1. Ba2V4Te3O18 in C2/c, #15: DFT (r2SCAN) elastic constant C11 72.7 GPa, elastic constant C12 16.3 GPa, elastic constant C13 37.3 GPa, elastic constant C22 45.7 GPa, elastic constant C23 13.7 GPa, elastic constant C33 97.3 GPa
2. Li6Nb2O7 in P-1, #2: DFT (r2SCAN) elastic constant C44 60.8 GPa, elastic constant C55 39.4 GPa, elastic constant C66 84.0 GPa, elastic constant C14 -6.8 GPa, elastic constant C15 -22.5 GPa, elastic constant C16 -14.4 GPa